We ran r²SCAN on intermetallic LuPt (space group Cmcm) and found that its unit-cell volume is 166.2 Å³ and its number of formula units Z is 4.
We ran GGA-PBEsol on RhPtZnCd (space group Pmmm) and found that its unit-cell volume (4 atoms) is 59.94 Å³ and its volume per atom is 14.99 Å³.
We ran GGA-PBE on cubic antiperovskite Ni3ZnN and found that its cell volume is 53.34 Å³ and its number of atoms in the cell is 5.
When Zr2I4BrCl (space group Pm) is calculated with rev-vdW-DF2, the volume of the unit cell is 281.6 Å³ and the number of atoms in the cell is 8.
We ran HSE06 on yttrium bismuth oxide (YBi3O6) (space group R-3) and found that its volume of the conventional unit cell (hexagonal axes) is 1054 Å³ and its number of formula units Z is 6.
When strontium titanium tantalum oxide (Sr2TiTaO6) (space group P4/mmm) is calculated with GGA-PBE, the conventional cell volume is 129.3 Å³ and the number of atoms in the cell is 10.
When monoclinic HfO2 (space group P21/c) is calculated with PET-OMAD-S (machine-learned potential), the volume of the conventional unit cell is 135.9 Å³, the number of atoms in the cell is 12 and the volume per atom is 11.32 Å³.
We ran r²SCAN on Mg3Se2S (space group P-3m1) and found that its volume of the unit cell (6 atoms) is 117.1 Å³.